tantalum niobium carbide (TaNbC) (space group #164), 2/2 superlattice by r²SCAN → E_f -0.68 eV atom⁻¹
Li4H(NH2)3 (space group C2) by HSE → E_f -0.51 eV atom⁻¹
Y₂Te₂Se (space group #166) by r2SCAN+rVV10 → E_f -1.75 eV atom⁻¹
Cu₂Tl₂SiSe₄ (space group #72) by r2SCAN+rVV10 → E_f -0.42 eV atom⁻¹